Computed values

* rutile GeO2 [P42/mnm]: DFT-LDA volume of the unit cell (6 atoms) 56.35 Å³
* AlGa2P3 [Cmc2_1, No. 36]: GFN1-xTB (tight binding) cell volume V (Z = 4) 530.6 Å³
* Bi8Sb [P-3m1, No. 164]: r2SCAN+rVV10 cell volume V (Z = 1) 299.7 Å³
* Lu3In2N5 [C2/m, No. 12]: DFT-LDA unit-cell volume 250.2 Å³, number of formula units Z 2
* pseudobrookite-type Sc2TiO5: GGA-PBEsol conventional cell volume 396.8 Å³, number of atoms in the cell 32, volume per atom 12.40 Å³
* potassium borohydride [P3m1, No. 156]: r2SCAN+rVV10 unit cell volume 69.00 Å³, number of atoms in the cell 6
* NaLi2Zr3Rh3Sn3 [Imm2, No. 44]: GGA-PBEsol unit-cell volume 403.5 Å³, number of atoms in the cell 24
* BTO [P3m1, No. 156]: r2SCAN meta-GGA volume of the unit cell 68.95 Å³, number of formula units Z 1